Computed values

r2SCAN+rVV10 predicts that CaAuBi2 (#129) has a width of the photon-energy range with hyperbolic dispersion of 0.00 eV and an average imaginary part of the interband relative permittivity (800–2500 nm) of 48.
DFT (r2SCAN) predicts that Cr5Rh6Cu (Immm) has a N_3d(EF) of Cr in states/(eV·Cr atom) of 0.81, a N_4d(EF) of Rh in states/(eV·Rh atom) of 0.68 and a N_3d(EF) of Cu in states/(eV·Cu atom) of 0.24.
r2SCAN+rVV10 gives Be3SiAs2Te2 (#51) a bulk modulus B of 72 GPa.
r2SCAN + spin-orbit coupling predicts that KAuTe (P63/mmc) (remark: The undoped crystal's own electrons and holes change the coefficient by 10 μV/K or more up to 10²⁰ per cm³ at 300 K, up to 10²⁰ at 600 K and up to 10²⁰ at 900 K, and the second set's often at heavier doping and lower temperature too. Those values, of which some even have their sign reversed, hang on the overlap, and on giving electrons and holes the same relaxation time. r2SCAN can close a real gap) has an intrinsic conductivity normalised by the relaxation time τ at 300 K of 5.8 ×10¹⁸ per Ω m s, an intrinsic conductivity normalised by the relaxation time τ at 600 K of 9.8 ×10¹⁸ per Ω m s and an intrinsic conductivity normalised by the relaxation time τ at 900 K of 14 ×10¹⁸ per Ω m s.